* HoBa2O3Cl (space group P4/nmm): r2SCAN shifted to the HSE06 gap refractive index at 589 nm (across c) 1.89, refractive index at 589 nm (along c) 1.93
* AgNb2 (space group I4/mcm), in the Nb2Pd lattice: DFT (PBEsol) (remark: doubtful: the average over energy may be far from the value at the Fermi level itself, and can even change the other way) density of states within about 0.2 eV of the Fermi level 1.071 states/eV per atom
* ZnAgGdP2 (space group P3m1): HSE06 hybrid DFT calculated least direct gap 1.11 eV
* Mn3Fe5 (space group R32): PET-OMat-S (machine-learned potential) lowest optical phonon at the zone centre (negative if imaginary) 142.7 cm⁻¹
* Zn3CdO4 (space group P3m1), at T = 300 K: r2SCAN meta-GGA lattice thermal conductivity (a) 16 W/(m K), lattice thermal conductivity (b) 16 W/(m K), lattice thermal conductivity (c) 7.3 W/(m K)
* BiRuLa3 (space group P63/mmc): r2SCAN+rVV10 mean Bader basin volume (La) 26.0 Å³, mean Bader basin volume (Ru) 24.1 Å³, mean Bader basin volume (Bi) 47.1 Å³
* Ga6N2P2BiSb (space group P1): HSE06 hybrid DFT volume 19.4 Å³ per atom
* Mn5Co2Sr9O21 (space group C2/c): r2SCAN+U elastic constant (C11) 190 GPa, elastic constant (C12) 66.0 GPa, elastic constant (C13) 59.5 GPa, elastic constant (C22) 189 GPa, elastic constant (C23) 60.1 GPa, elastic constant (C33) 282 GPa
* NiK2Cl5 (space group I4mm): r2SCAN+U+rVV10 site moments (Ni) 1.15 μB
* elemental phosphorus (P) (space group P42/mnm): r2SCAN+D3(BJ) (remark: doubtful) lattice constant c 5.926 Å
* one-dimensional long-period superstructure PdCu3 (space group P4/mmm): r2SCAN meta-GGA plasma frequency 5.73 eV, rms Fermi velocity 7.72 ×10⁵ m/s, resistivity times mean free path 12.5 ×10⁻¹⁶ Ω m², lowest plasma frequency 5.54 eV, highest plasma frequency 5.83 eV, resistivity times mean free path along best axis 11.8 ×10⁻¹⁶ Ω m²
* ZnPt3Zr2 (space group P4mm): r2SCAN meta-GGA formation energy -1.01 eV per atom
* SrNb2O4 (space group Pbcm): perturbation theory (r2SCAN) electronic permittivity, as AMSET was given it 7.9
* cobalt metal (Co) (space group P6/mmm): r2SCAN meta-GGA states at the Fermi level per eV per atom of its element (Co 3d) 0.65
* trimagnesium dinitride (Mg3N2) (space group Ia-3), promethium-for-magnesium substitution (Pm_Mg), in the growth environment that most promotes this defect: r2SCAN with HSE06 band edges (remark: further charges may be stable) formation energy with Fermi level in mid gap 0.80 eV
* Ga8ZnY2 (space group P4/mmm): r2SCAN meta-GGA calculated band gap 0.00 eV